HSE06 gives CuPt2Cr (P4/mmm) a heat of formation of -0.40 eV/atom.
r2SCAN with HSE06 band edges gives an aluminum dopant on a silicon site in Zn2BaSi2O7 (Cmcm) (remark: further charges may be stable) an unpaired electron number in the q = 0 state of 1 and an unpaired electron number in the q = -1 state of 0.00.
r2SCAN with HSE06 band edges predicts that a copper dopant on a beryllium site in BeLiN (P21/c) has a (+/0) defect level above the top of the valence band of 0.81 eV, a (+/0) defect level below the bottom of the conduction band of 3.09 eV, a (0/-) defect level above the top of the valence band of 2.14 eV and a (0/-) defect level below the bottom of the conduction band of 1.76 eV.
HSE06 with spin–orbit coupling gives electrons as charge carriers in Ti2O9P2 (P-1) (remark: The electrons are so heavy that they may hop rather than move in bands, which the calculation assumes) a Seebeck coefficient at 300 K and a carrier concentration of 1e+18 cm⁻³ of -758 μV K⁻¹, a Seebeck coefficient at 300 K and a carrier concentration of 1e+19 cm⁻³ of -559 μV K⁻¹, a Seebeck coefficient at 300 K and a carrier concentration of 1e+20 cm⁻³ of -361 μV K⁻¹ and a Seebeck coefficient at 300 K and a carrier concentration of 1e+21 cm⁻³ of -169 μV K⁻¹.
r2SCAN predicts that Pd3YS4 (Pm-3n) has a superconducting pairing gap of 0.35 meV, a spread in the pairing gap Δ of 39 %, a London length λL of 98 nm, a superconducting coherence length of 100 nm, a phonon-enhanced Sommerfeld coefficient of 18 mJ/(K² mol of formula units) and a DOS at EF summed over both spin channels of 0.58 per eV per atom.
r2SCAN gives Al4CoNd (Pmma) a resistivity ρ at 300 K of 65.0 uOhm cm.
r2SCAN+rVV10 with HSE06 band edges predicts that P42/mnm Bi2MgO6(110) on R3m BaTiO3(11-20) has a valence band offset (Bi2MgO6 relative to BaTiO3) of -0.28 eV and a conduction band offset (Bi2MgO6 relative to BaTiO3) of -2.88 eV.
r2SCAN+rVV10 gives C12H7CeN2O7 (Cc) an energy above hull (E_hull) of 184 meV atom⁻¹, an energy of cohesion of 5.66 eV/atom and a density of 2.46 g/cc.
r2SCAN+rVV10 predicts that a film of orthorhombic Co2Si (101) on cubic antiperovskite Ca3PN (110) (remark: this method failed a lab check: work of separation) has a work of separation W_sep of 1.56 J/m².
PET-OMat-S (machine-learned potential) gives Ga3AgSc2 (Pmm2) (P = 16 GPa) a lowest ω_opt(Γ) (< 0 if imaginary) of 75.70 cm-1.
r2SCAN predicts that Sn6NiY2 (Cmmm) has a G of 44.2 GPa, an elastic modulus of 109 GPa, a Poisson's ratio of 0.24, a density of 7.23 g/cc, a hydrostatic bulk modulus of 68.1 GPa and a universal elastic anisotropy (AU) of 0.20.
r2SCAN+rVV10 gives CuPdSr2Sb2 (P-6m2) an imaginary dielectric function ε2 (interband only) at 0.5 eV of 10, an imaginary dielectric function ε2 (interband only) at 0.75 eV of 6.7, an imaginary dielectric function ε2 (interband only) at 1 eV of 9.9, an imaginary dielectric function ε2 (interband only) at 1.25 eV of 3.3, an imaginary dielectric function ε2 (interband only) at 1.5 eV of 7.5 and an imaginary dielectric function ε2 (interband only) at 2 eV of 12.
HISS gives Ba3SnN (Pm-3m) an average DOS within approximately ±0.2 eV of the Fermi level of 1.240 states/eV per atom.
r2SCAN predicts that a neutral magnesium monovacancy (next to 1 S and 3 Se) in CdMgSSe (Cm) (36-atom supercell, referenced to the pure elements) has a formation energy E_f of 5.69 eV.
r2SCAN+rVV10 predicts that a film of L21 Co2FeAl (100) on cubic La (100) has a work of separation W_sep of 3.49 J/m², a minimum interfacial distance of 2.25 angstrom and a contact potential difference of 1.39 eV.
r2SCAN gives AlGa7As8 (F-43m) a cell volume per atom of 22.8 A^3/atom.
HSE06+BSE predicts that R-13B1 (Cmc21) has a lowest direct exciton binding energy of 3.511 eV, a spectral position of the lowest-energy bright exciton of 5.347 eV and a refractive index at λ = 589 nm from the Bethe–Salpeter equation of 1.572.
r2SCAN predicts that Ru3CrNb4 (P4/mmm) has a mean Bader basin volume V_Bader of Nb of 13.8 Å3, a mean Bader basin volume V_Bader of Cr of 13.3 Å3 and a mean Bader basin volume V_Bader of Ru of 18.5 Å3.
r2SCAN with spin–orbit coupling gives electrons as charge carriers in Sc4GeTe4 (C2/m) (remark: The undoped crystal's own electrons and holes change the coefficient by 10 μV/K or more up to 10²⁰ per cm³ at 300 K, up to 10²¹ at 600 K and up to 10²¹ at 900 K, and the second set's often at heavier doping and lower temperature too. Those values hang on the overlap, and on giving electrons and holes the same relaxation time. r2SCAN can close a real gap. HSE06 gives these bands no gap) a Seebeck coefficient at 900 K and a carrier concentration of 1e+18 cm⁻³ of -34 μV K⁻¹, a Seebeck coefficient at 900 K and a carrier concentration of 1e+19 cm⁻³ of -35 μV K⁻¹, a Seebeck coefficient at 900 K and a carrier concentration of 1e+20 cm⁻³ of -40 μV K⁻¹ and a Seebeck coefficient at 900 K and a carrier concentration of 1e+21 cm⁻³ of -49 μV K⁻¹.
r2SCAN gives Zr2CuC (Cmcm) a g(EF) of 0.60 per eV per atom.
LDA predicts that LiMnAu2 (Fm-3m) (spins up-up-down-down) has a net magnetic moment μ of 0.00 μ_B/atom.
r2SCAN predicts that TaNb3C2As2 (P3m1) has a L* of 77, an a* coordinate in CIELAB color space of 1, a CIE b* of 7 and a CIE 1976 a,b chroma of 7.
r2SCAN predicts that InPd2Sc2 (P4/mbm) has a Vzz at the Sc nucleus of 2.72 ×10²¹ V/m², a ηQ(Sc) of 0.27, a magnitude of CQ(Sc) of 14.5 MHz, a highest Sc NQR frequency of 3.07 MHz, a Vzz at the Pd nucleus of 11.2 ×10²¹ V/m² and a ηQ(Pd) of 0.02.
r2SCAN+U gives calcium neptunate (C2/m) a theoretical direct band gap of 1.35 eV and a theoretical band-gap energy (incl. SOC) of 1.01 eV.
r2SCAN with HSE06 band edges predicts that a fluorine dopant on an oxygen site in VCa2O4Cl (Pbcm) (8e site (0.21, 0.57, 0.03)) (remark: further charges may be stable) has an unpaired electron number in the q = +1 state of 0.00 and an unpaired electron number in the q = 0 state of 1.
r2SCAN gives U3Si2 (P4/mbm) a ρλ figure of merit along the worst transport axis of 35.9 ×10⁻¹⁶ Ω m².
r2SCAN+rVV10 predicts that PtCs4P2 (R-3m) has a Weiss temperature θW of -116 K.
r2SCAN+rVV10 gives NaCu9 (P4/nmm) a density of 7.13 g/cc, a formation energy with respect to competing phases of 76 meV atom⁻¹, an energy of cohesion of 3.76 eV/atom and a total density of states (TDOS) at EF of 0.32 per eV per atom.
r2SCAN gives YSc3S6 (P21/m) (at 600 K) a Λ_median of heat-carrying phonons of 7.3 nm, a median group velocity of heat-carrying phonons of 3.0 km s⁻¹ and a median heat-carrier lifetime of 2.4 ps.
r2SCAN+rVV10 gives KNF5 (C2/m) an energy above hull (E_hull) of 28 meV atom⁻¹, an energy of cohesion of 2.65 eV/atom and a density of 2.30 g/cc.
r2SCAN gives Hf2TiCoV4Ge4 (Amm2) (remark: doubtful: the cell and its end members may not have kept one structure) a formation energy referenced to the I4mm phases of HfTiV2Ge2 and HfCoV2Ge2 of 20.95 meV atom⁻¹.
r2SCAN predicts that Sr2LaCu6 (P6/mmm) has a free-carrier plasma energy without interband screening of 4.40 eV, a smallest principal value of unscreened ħω_p of 3.84 eV, an energy of the lowest plasmon mode of 7.35 eV, a plasmonic quality factor −ε1/ε2 at 633 nm of 0.68, a percentage of solar radiation absorbed by an opaque slab of 38 % and a fraction of daylight transmitted by a 10-nm-thick film of 38 %.